{"compound": "AgBi3Te5", "space_group": "C2/m", "method": "r2SCAN+rVV10", "theoretical smallest direct gap [eV]": 0.46, "theoretical E_gap with SO coupling [eV]": 0.06}
{"compound": "orthorhombic AuNY3", "space_group": "#63", "method": "DFT-r2SCAN", "44 component of the elastic stiffness tensor in Voigt notation [GPa]": 29.5, "55 component of the elastic stiffness tensor in Voigt notation [GPa]": 56.5, "66 component of the elastic stiffness tensor in Voigt notation [GPa]": 41.0}
{"compound": "YSnSe3", "space_group": "Imm2", "method": "DFT-r2SCAN", "difference in reflectivity between polarization directions at a wavelength of 555 nm [points]": 14}
{"compound": "monoclinic lithium iron silicate", "space_group": "#14", "method": "r2SCAN+U shifted to the HSE06 gap", "refractive index at 589 nm in a direction 18° from the a axis": 1.71, "index of refraction at 589 nm for light polarized 58° from the c-axis": 1.72, "index of refraction along b at a wavelength of 589 nm": 1.72}
{"compound": "monoclinic Cs2KO7RbV2", "space_group": "#12", "method": "DFT-r2SCAN", "energy above the convex hull [meV per atom]": 8, "cohesive energy Ec [eV/atom]": 4.94, "ρ [g/cm³]": 3.86}
{"compound": "TaCoAu2", "space_group": "P4mm", "method": "DFT-r2SCAN", "11 component of the elastic stiffness tensor in Voigt notation [GPa]": 197, "12 component of the elastic stiffness tensor in Voigt notation [GPa]": 195, "13 component of the elastic stiffness tensor in Voigt notation [GPa]": 170, "33 component of the elastic stiffness tensor in Voigt notation [GPa]": 194, "44 component of the elastic stiffness tensor in Voigt notation [GPa]": 89.4, "66 component of the elastic stiffness tensor in Voigt notation [GPa]": 116}
{"compound": "trigonal Ba2CdH6", "space_group": "#164", "system": "in the Ba2MgH6 lattice", "method": "DFT-HSE06", "theoretical minimum direct energy gap [eV]": 2.449}
{"compound": "monoclinic CaCuSr3", "space_group": "#11", "method": "DFT-r2SCAN", "net magnetization [μB/atom]": 0.1}
{"compound": "K2LiLuAs2", "space_group": "Ibam", "method": "r2SCAN+rVV10", "centroid of the occupied As 4s PDOS (E_VBM = 0) [eV]": -9.45, "4p orbital population per As atom (occupied states)": 4.4, "centroid of the occupied As 4p PDOS (E_VBM = 0) [eV]": -1.31}
{"compound": "cubic AlS8V4", "space_group": "#216", "method": "DFT-HSE06", "conduction-band density-of-states effective mass [mₑ]": 0.66, "effective density of states at the conduction band edge at room temperature [cm^-3]": 1.3e+19, "mh* [mₑ]": 1.5, "density of states effective mass of holes [mₑ]": 2.9, "valence band effective density of states Nv at room temperature [cm^-3]": 1.2e+20}
{"compound": "tetragonal GeLi2MoN4", "space_group": "#82", "system": "-1% (001) biaxial strain", "method": "DFT-r2SCAN", "average volume per atom [Å³/atom]": 12}
{"compound": "tetragonal AlBNbTi2", "space_group": "#123", "system": "in the HfTi2AlB lattice", "method": "HSEsol", "theoretical band gap Eg [eV]": 0.0}